rhombohedral CaHfO₃ (R3c)
functional: PBEsol, harmonic
ratio of upper to lower edge frequency of the lowest phonon band gap (PBEsol, 1 if no gap): 1.1
PBEsol zero-point energy: 59.6 meV per atom
vibrational entropy at 298 K (PBEsol): 105.5 J/(mol K)
experiment: CaHfO3 (Pnma): standard entropy = 100.5 J/(mol K) (298 K)

CaBiO2Cl (I4mm)
functional: PBEsol, harmonic
ratio of upper to lower edge frequency of the lowest phonon band gap (PBEsol, 1 if no gap): 1.04
PBEsol zero-point energy: 45.4 meV per atom
vibrational entropy at 298 K (PBEsol): 145.5 J/(mol K)

filled skutterudite LaOs₄P₁₂ (Im-3), element: La
functional: PBEsol, harmonic
ratio of upper to lower edge frequency of the lowest phonon band gap (PBEsol, 1 if no gap): 1.26
PBEsol zero-point energy: 52.3 meV per atom
vibrational entropy at 298 K (PBEsol): 377 J/(mol K)
PBEsol lanthanum phonon band center: 92 cm^-1
lanthanum mean force constant ⟨F⟩ calculated with PBEsol: 78 N/m
La RMS thermal displacement per Cartesian direction at 0 K from PBEsol: 0.0373 Å

orthorhombic Tb₃Fe₂N₅ (Immm)
functional: PBEsol, harmonic
ratio of upper to lower edge frequency of the lowest phonon band gap (PBEsol, 1 if no gap): 1
PBEsol zero-point energy: 62.4 meV per atom
vibrational entropy at 298 K (PBEsol): 211 J/(mol K)

tetragonal NiRhP (P4/nmm)
functional: PBEsol, harmonic
ratio of upper to lower edge frequency of the lowest phonon band gap (PBEsol, 1 if no gap): 1.14
PBEsol zero-point energy: 44.0 meV per atom
vibrational entropy at 298 K (PBEsol): 78.3 J/(mol K)
constant-volume heat capacity at 298 K (PBEsol, harmonic approximation): 66.3 J/(mol K)

orthorhombic Hf₃Be₄H (Imm2)
functional: PBEsol, harmonic
ratio of upper to lower edge frequency of the lowest phonon band gap (PBEsol, 1 if no gap): 1.26
PBEsol zero-point energy: 76.8 meV per atom
vibrational entropy at 298 K (PBEsol): 174.4 J/(mol K)
constant-volume heat capacity at 298 K (PBEsol, harmonic approximation): 143.2 J/(mol K)

HfGe (Cmcm), element: Ge
functional: PBEsol, harmonic
ratio of upper to lower edge frequency of the lowest phonon band gap (PBEsol, 1 if no gap): 1.06
PBEsol zero-point energy: 28.6 meV per atom
vibrational entropy at 298 K (PBEsol): 71.4 J/(mol K)
PBEsol germanium phonon band center: 193 cm^-1
germanium mean force constant ⟨F⟩ calculated with PBEsol: 172 N/m
Ge RMS thermal displacement per Cartesian direction at 0 K from PBEsol: 0.0377 Å

filled skutterudite CaOs₄Sb₁₂ (Im-3), element: Ca
functional: PBEsol, harmonic
ratio of upper to lower edge frequency of the lowest phonon band gap (PBEsol, 1 if no gap): 1
PBEsol zero-point energy: 23.8 meV per atom
vibrational entropy at 298 K (PBEsol): 680 J/(mol K)
PBEsol calcium phonon band center: 59 cm^-1
calcium mean force constant ⟨F⟩ calculated with PBEsol: 11 N/m

monoclinic LiNiO₂ (C2/m)
functional: PBEsol, harmonic
ratio of upper to lower edge frequency of the lowest phonon band gap (PBEsol, 1 if no gap): 1
PBEsol zero-point energy: 65.0 meV per atom
vibrational entropy at 298 K (PBEsol): 67.6 J/(mol K)
constant-volume heat capacity at 298 K (PBEsol, harmonic approximation): 78.0 J/(mol K)

tetragonal SrCaSeS (P4mm)
functional: PBEsol, harmonic
ratio of upper to lower edge frequency of the lowest phonon band gap (PBEsol, 1 if no gap): 1
PBEsol zero-point energy: 28.0 meV per atom
vibrational entropy at 298 K (PBEsol): 140.8 J/(mol K)
constant-volume heat capacity at 298 K (PBEsol, harmonic approximation): 95.2 J/(mol K)

Sr3CaPt2 (P-4m2)
functional: PBEsol, harmonic
ratio of upper to lower edge frequency of the lowest phonon band gap (PBEsol, 1 if no gap): 1
PBEsol zero-point energy: 18.5 meV per atom
vibrational entropy at 298 K (PBEsol): 276.0 J/(mol K)
constant-volume heat capacity at 298 K (PBEsol, harmonic approximation): 146.4 J/(mol K)

cubic SrIrSi (P2₁3)
functional: PBEsol, harmonic
ratio of upper to lower edge frequency of the lowest phonon band gap (PBEsol, 1 if no gap): 1.19
PBEsol zero-point energy: 30.7 meV per atom
vibrational entropy at 298 K (PBEsol): 116.4 J/(mol K)

trigonal BaSr₂Bi₂ (P-3m1)
functional: PBEsol, harmonic
ratio of upper to lower edge frequency of the lowest phonon band gap (PBEsol, 1 if no gap): 1
PBEsol zero-point energy: 14.1 meV per atom
vibrational entropy at 298 K (PBEsol): 261.5 J/(mol K)
constant-volume heat capacity at 298 K (PBEsol, harmonic approximation): 123.0 J/(mol K)

hexagonal Li₃Sc₃Ge₂As (P-62m), element: As
functional: PBEsol, harmonic
ratio of upper to lower edge frequency of the lowest phonon band gap (PBEsol, 1 if no gap): 1.44
PBEsol zero-point energy: 44.5 meV per atom
vibrational entropy at 298 K (PBEsol): 239.4 J/(mol K)
PBEsol arsenic phonon band center: 124 cm^-1
arsenic mean force constant ⟨F⟩ calculated with PBEsol: 87 N/m
As RMS thermal displacement per Cartesian direction at 0 K from PBEsol: 0.0472 Å

tetragonal LiLuO₂ (I4₁/amd)
functional: PBEsol, harmonic
ratio of upper to lower edge frequency of the lowest phonon band gap (PBEsol, 1 if no gap): 1
PBEsol zero-point energy: 54.8 meV per atom
vibrational entropy at 298 K (PBEsol): 92.4 J/(mol K)

spinel Co₂VO₄
functional: PBEsol, harmonic
ratio of upper to lower edge frequency of the lowest phonon band gap (PBEsol, 1 if no gap): 1.51
PBEsol zero-point energy: 59.6 meV per atom
vibrational entropy at 298 K (PBEsol): 151.9 J/(mol K)
constant-volume heat capacity at 298 K (PBEsol, harmonic approximation): 140.0 J/(mol K)

cubic Rb₂ZnF₆ (Fm-3m)
functional: PBEsol, harmonic
ratio of upper to lower edge frequency of the lowest phonon band gap (PBEsol, 1 if no gap): 1.43
PBEsol zero-point energy: 37.1 meV per atom
vibrational entropy at 298 K (PBEsol): 307.8 J/(mol K)
constant-volume heat capacity at 298 K (PBEsol, harmonic approximation): 202.5 J/(mol K)

L12 La₃In
functional: PBEsol, harmonic
ratio of upper to lower edge frequency of the lowest phonon band gap (PBEsol, 1 if no gap): 1
PBEsol zero-point energy: 13.1 meV per atom
vibrational entropy at 298 K (PBEsol): 214.8 J/(mol K)

tetragonal Cs₂HgPdCl₆ (I4/mmm), element: Cs
functional: PBEsol, harmonic
ratio of upper to lower edge frequency of the lowest phonon band gap (PBEsol, 1 if no gap): 1.07
PBEsol zero-point energy: 22.0 meV per atom
vibrational entropy at 298 K (PBEsol): 473 J/(mol K)
constant-volume heat capacity at 298 K (PBEsol, harmonic approximation): 239 J/(mol K)
PBEsol cesium phonon band center: 41 cm^-1
Cs RMS thermal displacement per Cartesian direction at 298 K from PBEsol: 0.200 Å

orthorhombic MgBeF₄ (Cmcm)
functional: PBEsol, harmonic
ratio of upper to lower edge frequency of the lowest phonon band gap (PBEsol, 1 if no gap): 1.03
PBEsol zero-point energy: 71.0 meV per atom
vibrational entropy at 298 K (PBEsol): 109.8 J/(mol K)
constant-volume heat capacity at 298 K (PBEsol, harmonic approximation): 111.6 J/(mol K)

cubic Rh₂CdIn (Fm-3m)
functional: PBEsol, harmonic
ratio of upper to lower edge frequency of the lowest phonon band gap (PBEsol, 1 if no gap): 1
PBEsol zero-point energy: 27.1 meV per atom
vibrational entropy at 298 K (PBEsol): 142.8 J/(mol K)

CsNaPO3F (P21/m)
functional: PBEsol, harmonic
ratio of upper to lower edge frequency of the lowest phonon band gap (PBEsol, 1 if no gap): 1.16
PBEsol zero-point energy: 67.2 meV per atom
vibrational entropy at 298 K (PBEsol): 196.7 J/(mol K)

La2Os2I (P63/mmc), element: Os
functional: PBEsol, harmonic
ratio of upper to lower edge frequency of the lowest phonon band gap (PBEsol, 1 if no gap): 1
PBEsol zero-point energy: 15.3 meV per atom
vibrational entropy at 298 K (PBEsol): 251.0 J/(mol K)
PBEsol osmium phonon band center: 76 cm^-1
osmium mean force constant ⟨F⟩ calculated with PBEsol: 80 N/m
Os RMS thermal displacement per Cartesian direction at 0 K from PBEsol: 0.0388 Å

rhombohedral LiMn₂FeO₆ (R3)
functional: PBEsol, harmonic
ratio of upper to lower edge frequency of the lowest phonon band gap (PBEsol, 1 if no gap): 1.02
PBEsol zero-point energy: 71.8 meV per atom
vibrational entropy at 298 K (PBEsol): 153 J/(mol K)